{"formula": "F-43m BeTe(110) on F-43m CdS(110)", "xc": "r2SCAN+rVV10 with HSE06 band edges", "valence band lineup (film measured from the substrate) [eV]": 1.22}